{"formula": "CaNi2Sb", "sg": "R-3m", "xc": "r²SCAN", "plasma frequency [eV]": 4.69, "vF,rms [×10⁵ m/s]": 5.38, "bulk resistivity × electron mean free path [×10⁻¹⁶ Ω m²]": 13.5, "lowest free-carrier plasma energy [eV]": 1.91, "maximum plasma energy ħω_p [eV]": 5.58, "ρλ product along the best axis [×10⁻¹⁶ Ω m²]": 9.89}
{"formula": "Au2 Hg1 Sc1 Si2", "sg": "P-6m2", "case": "(0001)-plane biaxial strain: +4.5%", "xc": "PET-OMAD-S (machine-learned potential)", "E(ε) − E(0) [meV per atom]": 33.57, "average of the two in-plane principal stresses (tension taken as positive) [GPa]": 5.486}
{"formula": "Eu1 F6 Fr2 Na1", "sg": "Fm-3m", "xc": "r²SCAN", "VBM offset between the two spin channels [eV]": 1.72, "spin splitting between the conduction band edges [eV]": 3.75}
{"formula": "YScAu2Si2", "sg": "P3m1", "xc": "r²SCAN", "interband imaginary permittivity ε″ at 0.5 eV": 17, "interband imaginary permittivity ε″ at 0.75 eV": 12, "interband imaginary permittivity ε″ at 1 eV": 13, "interband imaginary permittivity ε″ at 1.25 eV": 15, "interband imaginary permittivity ε″ at 1.5 eV": 26, "interband imaginary permittivity ε″ at 2 eV": 28}
{"formula": "P2 Y1", "sg": "P21/c", "xc": "r²SCAN", "interband imaginary permittivity ε″ at 3 eV": 15, "interband imaginary permittivity ε″ at 5 eV": 12}
{"formula": "B-tantalum(V) oxide", "measured": "Ta2O5 (phase not stated): shear modulus 58 GPa (effective C44 of textured sputtered film, surface acoustic waves), Young's modulus 144 GPa (film, dual ion beam sputtered, after annealing)", "xc": "r²SCAN+rVV10", "shear modulus [GPa]": 79, "elastic modulus (E) [GPa]": 199}
{"formula": "Nd1 Zn1", "sg": "Pm-3m", "xc": "r²SCAN", "K0 [GPa]": 57}
{"formula": "In7 La1 Pt2(103) surface", "sg": "I4/mmm", "case": "terminated by a half layer of La over In", "xc": "r²SCAN", "WF [eV]": 3.47}
{"formula": "Mn1 O4 Tc1", "sg": "I41md", "xc": "r²SCAN", "crystal density [g/cm3]": 5.92, "energy relative to the most stable decomposition products [meV per atom]": 10, "electronic DOS g(EF) [per eV per atom]": 0.28}
{"formula": "Pt1 Re3 Ru4", "sg": "P-6m2", "xc": "r²SCAN", "magnetization M [μB per atom]": 0.00}
{"formula": "Ti1 Y8", "sg": "I4/mmm", "xc": "r²SCAN", "magnetization M [μB per atom]": 0.00}
{"formula": "Al2BiP", "sg": "I-42d", "xc": "r²SCAN and r²SCAN+rVV10", "wavenumber of the highest-lying longitudinal polar phonon [cm^-1]": 445}
{"formula": "caesium metavanadate (CsVO3)", "sg": "Pbcm", "xc": "r²SCAN+rVV10", "magnetization M [μB per atom]": 0.00}
{"formula": "Lu(OH)2Cl", "sg": "Pnma", "xc": "r²SCAN+rVV10", "rms vibrational amplitude of lutetium along a single axis at T = 0 K [Å]": 0.031, "rms vibrational amplitude of oxygen along a single axis at T = 0 K [Å]": 0.056, "rms vibrational amplitude of hydrogen along a single axis at T = 0 K [Å]": 0.136, "rms vibrational amplitude of chlorine along a single axis at T = 0 K [Å]": 0.055}
{"formula": "Pd1 Zn1 Zr1", "sg": "P63/mmc", "xc": "r²SCAN", "elastic stiffness constant C11 [GPa]": 225, "elastic stiffness constant C12 [GPa]": 122, "elastic stiffness constant C13 [GPa]": 93.3, "elastic stiffness constant C33 [GPa]": 171, "elastic stiffness constant C44 [GPa]": 41.6}
{"formula": "Al1 Br1 Te1", "sg": "C2/m", "xc": "r²SCAN+rVV10", "E_hull [meV per atom]": 17, "cohesive energy Ec [eV atom⁻¹]": 3.43, "crystal density [g/cm3]": 3.91, "spin-orbit-corrected formation energy per atom [eV atom⁻¹]": -0.845}
{"formula": "Ba2Ag5Ga4", "sg": "C2/m", "xc": "r²SCAN", "4p-projected electron count per Ga site in the occupied bands": 2.7, "occupied Ga 4p band centre relative to EF [eV]": -2.94}
{"formula": "C8H13NO5S", "sg": "Cmc21", "xc": "r²SCAN+rVV10", "electron effective mass me* along the a direction [m0]": 4.8, "electron mass parallel to the c-axis [m0]": 5.3, "electron effective mass along b [m0]": 7.7}
{"formula": "Bi1 F1 S2 Sr1", "sg": "P4/nmm", "case": "vacancy on the strontium sublattice, growth conditions most conducive to defect formation", "xc": "r²SCAN+rVV10 with HSE06 band edges", "remark": "further charges may be stable; By its imaginary polar vibration the perfect crystal would distort at 0 K, and these numbers are for the undistorted form", "E_form at the VBM (q = +4) [eV]": 0.69, "E_form at the VBM (q = +2) [eV]": 2.26, "E_form at the VBM (q = +1) [eV]": 3.25, "E_form at the VBM (q = 0) [eV]": 3.56, "E_form at the VBM (q = -2) [eV]": 4.40}
{"formula": "Au2 Ca8 Pd3", "sg": "Cmmm", "xc": "r²SCAN", "volume-normalized absorption cross section of a small nanosphere in water (400–700 nm) [μm²/μm³]": 48, "volume-normalized absorption cross section of a small nanosphere in water (700–1350 nm) [μm²/μm³]": 5.2}
{"formula": "Ni3 Ta1 Ti1", "sg": "C2/m", "xc": "r²SCAN", "Fermi-level DOS projected onto Ti 3d orbitals (per eV per Ti atom)": 0.64, "Fermi-level DOS projected onto Ta 5d orbitals (per eV per Ta atom)": 0.57, "Fermi-level DOS projected onto Ni 3d orbitals (per eV per Ni atom)": 0.33}
{"formula": "Ca1 Mg1 Pt1 Sn1", "sg": "Amm2", "xc": "r²SCAN", "ε1 at 633 nm": -1.1, "imaginary part of the dielectric function at 633 nm": 16}
{"formula": "orthorhombic ruthenium diboride", "xc": "r²SCAN + spin-orbit coupling", "remark": "The undoped crystal's own electrons and holes change the coefficient by 10 μV/K or more up to 10²¹ per cm³ at 300 K, up to 10²¹ at 600 K and up to 10²¹ at 900 K, and the second set's often at heavier doping and lower temperature too. Those values, of which some even have their sign reversed, hang on the overlap, and on giving electrons and holes the same relaxation time. r2SCAN can close a real gap. HSE06 gives these bands no gap", "Seebeck coefficient along c at zero doping and T = 300 K [μV K⁻¹]": -8, "Seebeck coefficient along c at zero doping and T = 600 K [μV K⁻¹]": -17, "Seebeck coefficient along c at zero doping and T = 900 K [μV K⁻¹]": -26}
{"formula": "ordered Mg0.2Hg0.8S", "sg": "I-4m2", "xc": "r²SCAN + spin-orbit coupling", "remark": "The undoped crystal's own electrons and holes change the coefficient by 10 μV/K or more up to 10¹⁹ per cm³ at 600 K and up to 10¹⁹ at 900 K, and the second set's often at heavier doping and lower temperature too. Those values, of which some even have their sign reversed, hang on the gap, and on giving electrons and holes the same relaxation time. r2SCAN usually makes a gap too narrow", "intrinsic Seebeck coefficient at 300 K [μV K⁻¹]": -508, "intrinsic Seebeck coefficient at 600 K [μV K⁻¹]": -254, "intrinsic Seebeck coefficient at 900 K [μV K⁻¹]": -174}